Calculated properties

1. RbNa2Te2 (P21/m): r2SCAN+rVV10 formation energy relative to the convex hull 62 meV atom⁻¹, cohesion energy 2.64 eV atom⁻¹, N(EF) 0.05 per eV per atom, bare Sommerfeld coefficient 0.65 mJ/(mol K²), D_calc 3.58 g/cm^3, DFT+SOC formation energy -1.009 eV atom⁻¹
2. Ca3Pt4Si2 (C2/m): DFT-r2SCAN formation energy relative to the convex hull 69 meV atom⁻¹, cohesion energy 5.27 eV atom⁻¹, N(EF) 0.49 per eV per atom, bare Sommerfeld coefficient 10.44 mJ/(mol K²), D_calc 8.89 g/cm^3, DFT+SOC formation energy -0.985 eV atom⁻¹
3. ZnNbO3F (C2/m): DFT-r2SCAN CV at 50 K 18.0 J/(mol K), CV at 100 K 53.4 J/(mol K), CV at 200 K 96.6 J/(mol K), CV at 298 K 117.0 J/(mol K), CV at 600 K 138.6 J/(mol K), CV at 1000 K 145.2 J/(mol K)
4. TaVO5 (P2_1/c): DFT-r2SCAN phonon entropy Sph(50 K) 12.6 J/(mol K), phonon entropy Sph(100 K) 40.6 J/(mol K), phonon entropy Sph(200 K) 97.3 J/(mol K), phonon entropy Sph(298 K) 144.2 J/(mol K), phonon entropy Sph(600 K) 246.4 J/(mol K), phonon entropy Sph(1000 K) 329.7 J/(mol K)
5. Tl2CO3 (C2/m): r2SCAN+rVV10 CV at 50 K 55.2 J/(mol K), CV at 100 K 81.0 J/(mol K), CV at 200 K 98.4 J/(mol K), CV at 298 K 109.2 J/(mol K), CV at 600 K 130.8 J/(mol K), CV at 1000 K 141.0 J/(mol K)
6. Sc4RhCo2Hg (R-3m), biaxially strained by -2.4% in the (0001) plane: PBEsol+DMFT linear specific heat coefficient γ 16.288 mJ/(mol K²)
7. SrLa2MgRu (P4/mmm): DFT-r2SCAN formation energy relative to the convex hull 78 meV atom⁻¹, cohesion energy 3.68 eV atom⁻¹, N(EF) 0.64 per eV per atom, bare Sommerfeld coefficient 7.55 mJ/(mol K²), D_calc 4.90 g/cm^3
8. Ga2S2Se (Imm2): DFT-PBEsol softest optical mode frequency at q = 0 (negative if unstable) 42.68 cm^-1, average linear thermal expansion coefficient at room temperature 9.060 ppm/°C, Grüneisen parameter at room temperature 0.546, heat capacity at room temperature under constant pressure 114.05 J/(mol K), 298.15 K entropy 158.40 J/(mol K)
9. RuSn2 (I4/mcm): PBEsol+DMFT linear specific heat coefficient γ 5.283 mJ/(mol K²)
10. Ce2Ni2Sn (Immm): DFT-r2SCAN formation energy relative to the convex hull 53 meV atom⁻¹, cohesion energy 4.60 eV atom⁻¹, N(EF) 1.20 per eV per atom, bare Sommerfeld coefficient 14.15 mJ/(mol K²), D_calc 8.12 g/cm^3, DFT+SOC formation energy -0.502 eV atom⁻¹
11. NiPtAu2Ag4 (Pm), (1+1) SL: PBEsol+DMFT linear specific heat coefficient γ 16.840 mJ/(mol K²)
12. Dy4NiGa12 (Im-3m): DFT-r2SCAN formation energy relative to the convex hull 14 meV atom⁻¹, N(EF) 0.17 per eV per atom, bare Sommerfeld coefficient 6.8 mJ/(mol K²), D_calc 8.36 g/cm^3